{"formula": "Fm-3m Co(100) on Fm-3m BaTe(100)", "xc": "r²SCAN+rVV10", "remark": "this method failed a lab check: work of separation", "work of separation [J/m²]": 1.15}
{"formula": "Pnma NdBO3(101) on Cmc21 Si2N2O(110)", "xc": "r²SCAN+rVV10", "work of separation [J/m²]": 2.27, "shortest nearest-neighbor distance across the interface [Å]": 1.70, "interfacial dipole [eV]": -2.45}
{"formula": "P63/mmc Nb4AlC3(0001) deposited on P63/mmc MoS2(0001)", "xc": "r²SCAN+rVV10", "remark": "this method failed a lab check: work of separation", "work of separation [J/m²]": 1.98}
{"formula": "P4/nmm ZrSiS(001) on Pm-3m ScPt(110)", "xc": "r²SCAN+rVV10", "work of separation [J/m²]": 1.37, "shortest nearest-neighbor distance across the interface [Å]": 2.46, "contact potential [eV]": 1.15}
{"formula": "Immm CsO(010) deposited on F-43m AlSb(110)", "xc": "r²SCAN+rVV10", "work of separation [J/m²]": 0.613, "shortest nearest-neighbor distance across the interface [Å]": 1.77, "interfacial dipole [eV]": -1.77}
{"formula": "P-4m2 Ga2AsP(100) [zincblende (110)] on P4/nmm SnO(001)", "xc": "r²SCAN+rVV10", "work of separation [J/m²]": 0.52, "shortest nearest-neighbor distance across the interface [Å]": 2.73, "interfacial dipole [eV]": 0.84}
{"formula": "Fm-3m Ir2P(100) deposited on P4/mmm TiAl(001)", "xc": "r²SCAN+rVV10", "work of separation [J/m²]": 7.97, "shortest nearest-neighbor distance across the interface [Å]": 2.55, "contact potential [eV]": 0.367}
{"formula": "Pcca BiGaO3(001) deposited on Pnma Cs2S(100)", "xc": "r²SCAN+rVV10", "work of separation [J/m²]": 0.51, "shortest nearest-neighbor distance across the interface [Å]": 2.66, "interfacial dipole [eV]": 3.20}
{"formula": "P42/nmc HfO2(001) deposited on I-42m Cu2CdGeSe4(001)", "xc": "r²SCAN+rVV10", "work of separation [J/m²]": 0.39, "shortest nearest-neighbor distance across the interface [Å]": 2.07, "interfacial dipole [eV]": -0.44}
{"formula": "Fm-3m Pd(100) deposited on P63/mcm Hf5Al3N(10-10)", "xc": "r²SCAN+rVV10", "work of separation [J/m²]": 5.34, "shortest nearest-neighbor distance across the interface [Å]": 2.38, "contact potential [eV]": 0.454}
{"formula": "Fdd2 TiP2S6(110) deposited on R-3m ScAlCO(01-12)", "xc": "r²SCAN+rVV10", "work of separation [J/m²]": 0.61, "shortest nearest-neighbor distance across the interface [Å]": 2.32, "interfacial dipole [eV]": 1.88}
{"formula": "Cmm2 V2MoO8(010) deposited on P63/mmc InSe(0001)", "xc": "r²SCAN+rVV10", "work of separation [J/m²]": 0.31, "shortest nearest-neighbor distance across the interface [Å]": 3.24, "interfacial dipole [eV]": 0.50}
{"formula": "Fd-3m LaRh2(100) deposited on I4mm BaSrTi2O6(110) [perovskite (100)]", "xc": "r²SCAN+rVV10", "remark": "this method failed a lab check: work of separation", "work of separation [J/m²]": 2.16}
{"formula": "R-3m B6As(10-11) deposited on F-43m DyNiSb(110)", "xc": "r²SCAN+rVV10", "work of separation [J/m²]": 2.46, "shortest nearest-neighbor distance across the interface [Å]": 2.08, "interfacial dipole [eV]": 1.30}
{"formula": "Fm-3m Ag(110) deposited on P21/m ZrS3(001)", "xc": "r²SCAN+rVV10", "remark": "this method failed a lab check: work of separation", "work of separation [J/m²]": 0.887}
{"formula": "Pm-3m NiAl(110) deposited on P63/mmc La(0001)", "xc": "r²SCAN+rVV10", "work of separation [J/m²]": 2.57, "shortest nearest-neighbor distance across the interface [Å]": 2.74, "contact potential [eV]": 1.48}